Calculated properties

Crystal  Symmetry  Functional  Result
monoclinic FeV3O8  Cm  r2SCAN+U  distance to the next valence band of its spin 0.39 eV
tetragonal CoMn2O4  I4_1/amd  r2SCAN+U  distance to the next valence band of its spin 0.17 eV
trigonal CsCeHgBr6  P312  r2SCAN+rVV10  distance to the next valence band of its spin 1.85 eV; distance to the valence top of the other spin 1.85 eV
rhombohedral La2CoGeO6  R-3  r2SCAN+U  distance to the next valence band of its spin 0.01 eV
monoclinic Li2Mn(HPO4)(PO4)  P2_1  r2SCAN+U  distance to the next valence band of its spin 0.00 eV
orthorhombic Sr2MnZrSe5  Cmc2_1  r2SCAN+rVV10  distance to the next valence band of its spin 0.04 eV
Ba2LaMnSe5  Cmc21  r2SCAN+rVV10  distance to the next valence band of its spin 0.00 eV
BaRhTeO6  P312  r2SCAN  distance to the next valence band of its spin 0.00 eV
tetragonal Ba4PuCl10  I4/m  r2SCAN+rVV10  distance to the next valence band of its spin 0.00 eV
rhombohedral NiIn2TiO6  R3  r2SCAN+U  distance to the next valence band of its spin 0.00 eV
orthorhombic LiHgZn2F8  Cmmm  r2SCAN  distance to the next valence band of its spin 0.00 eV
orthorhombic Na2FeCl4  Pbam  r2SCAN+U  distance to the next valence band of its spin 0.61 eV
BaCo(PO4)2  R-3  r2SCAN+U  distance to the next valence band of its spin 0.00 eV
trigonal AgNiAuF6  P-31c  r2SCAN+U  distance to the next valence band of its spin 0.00 eV
Ag2NiGaF7  Imma  r2SCAN+U  distance to the next valence band of its spin 0.00 eV
Re2NS2Cl11  C2/c  r2SCAN+rVV10  distance to the next valence band of its spin 0.00 eV
trigonal Cd2MnBr6  P-31m  r2SCAN+U+rVV10  distance to the next valence band of its spin 0.00 eV
trigonal Eu8(CN)(CN2)3I9  P3m1  r2SCAN+rVV10  distance to the next valence band of its spin 0.00 eV; distance to the valence top of the other spin 2.83 eV
triclinic Ra2Cu2VF12  P-1  r2SCAN+U  distance to the next valence band of its spin 0.03 eV
monoclinic NiSiO3  C2/c  r2SCAN+U  distance to the next valence band of its spin 0.17 eV
monoclinic LiCuMn2O6  Cm  r2SCAN+U  distance to the next valence band of its spin 0.10 eV
monoclinic Bi2MgRuO6  P2_1/c  r2SCAN  distance to the next valence band of its spin 0.00 eV
perovskite TmCrO3  -  r2SCAN+U  distance to the next valence band of its spin 0.00 eV
monoclinic Sr2AuRhO6  C2/m  r2SCAN  distance to the next valence band of its spin 0.25 eV
monoclinic Cu2C2N3H2Br2  C2/c  r2SCAN  distance to the next valence band of its spin 0.00 eV
CuHgMnSnSe4  I-4  r2SCAN+rVV10  distance to the next valence band of its spin 0.54 eV
trigonal KLiNpCl6  P-31c  r2SCAN+rVV10  distance to the next valence band of its spin 0.00 eV; distance to the valence top of the other spin 1.19 eV
monoclinic NaEuP2O7  P2_1/c  r2SCAN  distance to the next valence band of its spin 0.00 eV
trigonal Ba3CeNp2O9  P-3m1  r2SCAN  distance to the next valence band of its spin 0.01 eV
tetragonal SrCaMnTiO6  P4mm  r2SCAN+U  distance to the next valence band of its spin 0.03 eV
NaGdMgWO6  P21  r2SCAN  distance to the next valence band of its spin 0.01 eV
monoclinic GdSBr  P2_1/c  r2SCAN+rVV10  distance to the next valence band of its spin 0.00 eV